* tetragonal Ti3Rh5B2 [#127]: r2SCAN (remark: the magnetic order is undecided) net magnetic moment 0.00 μB/formula unit